| crystal | symmetry | functional | result |
|---|---|---|---|
| tetragonal Ga1 Pd4 Sn3 Sr2 | #115 | r2SCAN meta-GGA | unit cell volume 225.2 Å³; number of formula units Z 1 |
| hexagonal Sc1 Te1 | #194 | GGA-PBEsol | unit cell volume 194.0 Å³; number of atoms in the cell 8 |